Simulation summary

compound & theory & remark & result \\
\hline
Ru(0001) (P6$_3$/mmc) covered by V$_3$B$_2$(110) (P4/mbm) & r2SCAN+rVV10 & - & work of separation 5.93 J/m²; shortest distance across 2.26 Å; contact potential -0.207 eV \\
RbLuSe$_2$(10$\bar{1}$4) (R$\bar{3}$m) covered by SrSn(010) (Cmcm) & r2SCAN+rVV10 & this method failed a lab check: work of separation & work of separation 0.39 J/m² \\